MoHf₂O₆ (P1̄), W atom occupying a Mo lattice site, 1 out of 4 by GGA-PBEsol => unit-cell parameter a 3.299 angstrom, b 4.040 angstrom, c-axis length 7.867 angstrom, ⟨d_NN⟩ (dopant site, 6-fold coordination) 1.989 angstrom, relative change in volume per atom 0.099 %
AgPdY₂ (Fm3̄m), Au atom occupying an Ag lattice site, 1 out of 8 by r²SCAN => unit-cell parameter a 7.112 angstrom, ⟨d_NN⟩ (dopant site, 8-fold coordination) 3.058 angstrom, relative change in volume per atom -0.141 %
CdGa4Sb4Se (R3m), +0.8% biaxial strain in the (0001) plane by HSE => unit-cell parameter a 4.372 angstrom, c-axis length 53.05 angstrom, density 5.432 g/cc, average nearest-neighbor distance ⟨d_NN⟩ 2.628 angstrom, smallest first-neighbour distance of gallium 2.449 angstrom, first-shell Ga bond distance (max.) 2.669 angstrom
Ga₂LaGe₂ (P3̄m1) by r²SCAN => unit-cell parameter a 4.400 angstrom, c-axis length 6.803 angstrom, density 6.168 g/cc, average nearest-neighbor distance ⟨d_NN⟩ 2.666 angstrom, mean Ge–neighbor distance (4 nearest neighbors) 2.579 angstrom